DFT results

With r2SCAN, we obtain for Sc<sub>4</sub>RuIr<sub>3</sub> (space group I4/mmm) a resistivity times mean free path along worst axis of 16.0 ×10⁻¹⁶ Ω m².